DFT results

Formula	Symmetry	Case	Method	Result
layered hexagonal MgMoN2	-	inner-shell 2p3/2 electrons of Mg atoms	DFT-HSE06	binding energy relative to the valence band maximum 49.68 eV
cubic SrTiO3	Pm-3m	inner-shell 1s electrons of O atoms, reference: IrO2, in space group 136	DFT-r2SCAN	binding energy relative to the valence band maximum 527.76 eV; binding energy shift ΔEB -2.24 eV; initial-state shift -3.38 eV; final-state relaxation component of ΔBE 1.14 eV